Calculated properties

Calculations on Ti₃C₂Bi in P6₃/mmc with r²SCAN yield a calculated energy gap including spin-orbit interaction of 0.00 eV.
With HSE, we obtain for the random-alloy phase of CdGeₓSi₁₋ₓP₂ (x = 0.125) in I4̄2d a calculated energy gap including spin-orbit interaction of 2.00 eV.
With r2SCAN+U, we obtain for Sr3Fe2OsO9 in P-3m1 a calculated energy gap including spin-orbit interaction of 0.00 eV.
With HSE, we obtain for Ba₃YTe₄ in P2/c a calculated energy gap including spin-orbit interaction of 0.00 eV.
Calculations on Sr3Au2Sn2 in C2/m with r²SCAN yield a calculated energy gap including spin-orbit interaction of 0.00 eV.
With r²SCAN, we obtain for La2Pt3Al4Si in P-4m2 a calculated energy gap including spin-orbit interaction of 0.00 eV.
With r²SCAN, we obtain for Ba₂PtZn₃Ge₄ in P4̄m2 a calculated energy gap including spin-orbit interaction of 0.00 eV.
Calculations on Ta₈Nb₂Pd in C2/m with r²SCAN yield a calculated energy gap including spin-orbit interaction of 0.00 eV.
With r²SCAN, we obtain for YAgSn in P4/nmm a calculated energy gap including spin-orbit interaction of 0.00 eV.
With r²SCAN, we obtain for Cu₅Sn₂S₇ in Cc a calculated energy gap including spin-orbit interaction of 0.00 eV. As measured, Cu5Sn2S7 (phase not stated) has an optical gap of 1.45 eV (film).
With r²SCAN, we obtain for Mg7Au2Sn in I4/mmm a calculated energy gap including spin-orbit interaction of 0.00 eV.
Calculations on Sr3CaAu in Cm with r²SCAN yield a calculated energy gap including spin-orbit interaction of 0.00 eV.
With r²SCAN, we obtain for W₃Co₂₀B₆ in Fm3̄m a calculated energy gap including spin-orbit interaction of 0.00 eV.
With B3LYP, we obtain for Zn₁₅BeGa₈O₁₆N₈ in P1 a calculated energy gap including spin-orbit interaction of 2.99 eV, a ρ of 5.58 g/cm3 and a ΔE vs. competing phases of 40 meV/atom.
Calculations on Pb₂MgIrO₆ in P2₁/c with r²SCAN yield a calculated energy gap including spin-orbit interaction of 0.00 eV.
With HSE, we obtain for Al16Ti7OsO40 in Pmm2 a calculated energy gap including spin-orbit interaction of 2.04 eV, a ρ of 4.08 g/cm3 and a ΔE vs. competing phases of 36 meV/atom.
With HSE, we obtain for Cu6TaVSe8 in P-4m2 a calculated energy gap including spin-orbit interaction of 1.80 eV.
With HSE, we obtain for a random alloy of ZrSe0.333S2.667 in P21/m a calculated energy gap including spin-orbit interaction of 1.93 eV, a calculated smallest direct band-gap energy Eg,dir of 1.98 eV and a calculated bowing parameter b of the energy gap of 0.21 eV.
Calculations on VWMo₂ in P4/mmm with r²SCAN yield a calculated energy gap including spin-orbit interaction of 0.00 eV.
Calculations on LaSnSe in I4/mmm with r2SCAN+rVV10 yield a calculated energy gap including spin-orbit interaction of 0.00 eV.
Calculations on In₁₅IrV₁₅AsO₆₄ in P1 with HSE yield a calculated energy gap including spin-orbit interaction of 1.68 eV.
With HSE, we obtain for TaNi2Te2Se in P21/m a calculated energy gap including spin-orbit interaction of 0.00 eV.
Calculations on LaAu₂Ga₃ in C2/m with r²SCAN yield a calculated energy gap including spin-orbit interaction of 0.00 eV.
Calculations on La2Mg4NiIr in Amm2 with r²SCAN yield a calculated energy gap including spin-orbit interaction of 0.00 eV.